{"formula": "sulvanite-type Cu3Se4V", "xc": "r2SCAN", "cell volume [Å³]": 173.9, "number of formula units Z": 1}
{"formula": "AsCu3S4", "sg": "Pc, monoclinic", "xc": "PET-OMat-S (machine-learned potential)", "cell volume [Å³]": 297.5, "number of formula units Z": 2}
{"formula": "Tl", "sg": "P63/mmc", "xc": "PBE", "cell volume [Å³]": 62.31, "number of atoms in the cell": 2}
{"formula": "intermetallic Ni5In3", "sg": "Cmmm, orthorhombic", "xc": "r2SCAN", "cell volume [Å³]": 223.2, "number of atoms in the cell": 16, "volume per atom [Å³]": 13.95}
{"formula": "thallium tantalum tungsten oxide TlTaWO6", "sg": "Imma, orthorhombic", "xc": "r2SCAN", "cell volume (Z = 4) [Å³]": 555.1}
{"formula": "copper aluminum bromide CuAlBr4", "sg": "P-42c, tetragonal", "xc": "r2SCAN", "cell volume [Å³]": 352.1, "number of formula units Z": 2}
{"formula": "zirconium telluride ZrTe", "sg": "Fm-3m, cubic", "xc": "PET-OMAD-S (machine-learned potential)", "cell volume [Å³]": 194.2, "number of formula units Z": 4}
{"formula": "intermetallic RuCoNiAl3", "sg": "P3m1, trigonal", "xc": "SCAN", "cell volume (6 atoms) [Å³]": 71.59}
{"formula": "intermetallic ZrRuIr2", "sg": "P4/mmm, tetragonal", "xc": "r2SCAN", "cell volume (4 atoms) [Å³]": 61.60}
{"formula": "calcium tin oxide CaSnO2", "sg": "P4mm, tetragonal", "xc": "r2SCAN+rVV10", "cell volume (Z = 1) [Å³]": 68.93}
{"formula": "CuPt-ordered AsGa2P", "xc": "PBEsol", "cell volume (hexagonal axes) [Å³]": 256.1, "number of formula units Z": 3}
{"formula": "ScMgPd6", "sg": "P4/mmm", "xc": "LDA", "cell volume (Z = 1) [Å³]": 117.6}
{"formula": "Lu2PSe", "sg": "R-3m, rhombohedral", "xc": "r2SCAN+rVV10", "cell volume (hexagonal axes) [Å³]": 256.1, "number of formula units Z": 3}
{"formula": "yttrium cobalt aluminum sulfide Y3CoAlS7", "sg": "P63, hexagonal", "xc": "PBEsol", "cell volume [Å³]": 461.6, "number of formula units Z": 2}
{"formula": "lanthanum aluminum nitride LaAl2N3", "sg": "P-3m1, trigonal", "xc": "PBEsol", "cell volume (Z = 1) [Å³]": 66.46}
{"formula": "Ra2BaTeO6", "sg": "C2/m", "xc": "r2SCAN", "cell volume [Å³]": 352.6, "number of formula units Z": 2}